{"compound": "PtCu₂Y₂Ba₃O₁₀", "space_group": "C2/m", "method": "r2SCAN", "linear thermal expansion coefficient αa at 300 K [ppm/K]": 11.9, "axial thermal expansivity (1/b)(db/dT) at 300 K [ppm/K]": 11.3, "c-axis CTE at 300 K [ppm/K]": 6.9}
{"compound": "silver gallium telluride", "space_group": "I4̄2d", "method": "r2SCAN+rVV10", "linear thermal expansion coefficient αa at 300 K [ppm/K]": 11.7, "axial thermal expansivity (1/b)(db/dT) at 300 K [ppm/K]": 11.7, "c-axis CTE at 300 K [ppm/K]": -1.2, "experimental value": "linear thermal expansion coefficient = 4.2 10⁻⁶/K, linear thermal expansion coefficient = -2.83 10⁻⁶/K (chalcopyrite, along c, 301 K, X-ray powder diffraction)"}
{"compound": "PtNi₃Si₄", "space_group": "P2₁/m", "method": "r2SCAN", "linear thermal expansion coefficient αa at 300 K [ppm/K]": 11.5, "axial thermal expansivity (1/b)(db/dT) at 300 K [ppm/K]": 1.4, "c-axis CTE at 300 K [ppm/K]": 15.1}